Calculated properties

NaGe2N3 (Imm2) was studied in DFT-r2SCAN, where its net moment per formula unit equals 0.00 μB.
Within DFT-r2SCAN, NaZn4Sb2As (R-3m) is found to have a magnetic moment of 0.00 μB/formula unit.
Within DFT-r2SCAN, BaThFe6Ir2Sb24 (R-3) is found to have a magnetic moment per formula unit of 0.00 μB.
Within PW91, HfVN2 (P4/mmm) (remark: another spin order may be lower) is found to have a total magnetization per formula unit of 1.38 Bohr magnetons.
Within DFT-r2SCAN, Sc6MnCu5 (Immm) is found to have a magnetic moment of 0.00 μB/formula unit.
Within DFT-r2SCAN, WOs3 (P63/mmc) is found to have a total magnetic moment of 0.00 μB/formula unit.
RbFeMo2O8 (P-3m1) was studied in PBE+U (remark: in its own antiferromagnetic order), where its total magnetization per formula unit equals 0.00 Bohr magnetons.
FeZn2 (I4/mmm) was studied in DFT-r2SCAN, where its total magnetization per formula unit equals 2.60 Bohr magnetons.
Within r²SCAN+rVV10, CoGaSn2Sb3 (Pmmm) is found to have a net moment of 0.00 μB/formula unit.
RbMnSe2 (I-4m2) was studied in vdW-DF-cx, where its net moment equals 4.0 μB/formula unit.
Mn3CoIr4 (P-3m1) was studied in DFT-r2SCAN, where its total spin moment per formula unit equals 0.00 μB.
BaSnGeSbAs (Pmm2) was studied in DFT-HSE06, where its magnetic moment per formula unit equals 0.00 μB.
Within r²SCAN+rVV10, AgInTe2 (I-42d) is found to have a total magnetization per formula unit of 0.00 Bohr magnetons.
Within r²SCAN+rVV10, TcOCl2 (Immm) is found to have a net moment per formula unit of 0.00 μB.
LiRu2O4 (Pnma) was studied in DFT-r2SCAN, where its magnetic moment per formula unit equals 0.00 μB.
Within DFT-r2SCAN, Ag11V12O36 (Cm) (remark: the magnetic order is undecided) is found to have a M_tot of 1.00 μB per formula unit.
Within DFT-PBE, CeScS2 (Fd-3m) is found to have a magnetic moment per formula unit of 0.00 μB.
Within DFT-r2SCAN, LiTl2 (I4/mmm) is found to have a magnetic moment of 0.00 μB per formula unit.
Within DFT-r2SCAN, U3Ni2P4 (C2/m) is found to have a magnetic moment of 6.54 μB per formula unit.
Na2TaIrSb2 (P-4m2) was studied in r²SCAN+rVV10, where its magnetic moment equals 0.00 μB per formula unit.
Within DFT-PBE, BaMgMnSn2 (P4/nmm) is found to have a total spin moment of 0.00 μB/formula unit.
Within DFT-r2SCAN, TiTc2 (I4/mmm) is found to have a total spin moment of 0.00 μB per formula unit.
alpha-Ti3AlC2 was studied in DFT-r2SCAN, where its total magnetic moment equals 0.00 μB/formula unit.
BeSn2N2 (P-4m2) was studied in r²SCAN+rVV10, where its total spin moment per formula unit equals 0.00 μB.
FePt2Ni (P4/mmm) was studied in WC, where its total magnetic moment equals 4.78 μB/formula unit.
Within DFT-r2SCAN, Li7I6Br (R3) is found to have a net magnetic moment of 0.00 μB/formula unit.
MoGaAl (Amm2) was studied in DFT-r2SCAN, where its magnetic moment per formula unit equals 0.00 μB.
Within DFT-r2SCAN, CaTb2Mg2Ni3 (Cm) (remark: 4f moments left out) is found to have a magnetic moment of 0.00 μB per formula unit.
Within DFT-PBE, MnNiAgCd (P4mm) (remark: another spin order may be lower) is found to have a total spin moment per formula unit of 4.02 μB.
ScWFe (Imma) was studied in DFT-r2SCAN (remark: other calculations of this phase find no net moment), where its total magnetic moment equals 0.96 μB/formula unit.
TaMn2 (P6_3/mmc) was studied in rVV10 (remark: in its own antiferromagnetic order), where its M_tot equals 0.00 μB per formula unit.
Bi6TcO12 (P-1) was studied in DFT-r2SCAN, where its total magnetization per formula unit equals 0.00 Bohr magnetons.